We ran r²SCAN on In₆NSb₅ in Pmm2, orthorhombic and found that its V/N is 31.1 Å^3/atom.